Simulation summary

Task: estimate the GGA-PBE result for TbB3O6 [P63].
Answer: volume of the unit cell (Z = 2) 175.0 Å³

Q: What does rVV10 give for Cu₂CsI₃ [No. 63]?
A: The volume of the unit cell (Z = 4) is 838.6 Å³.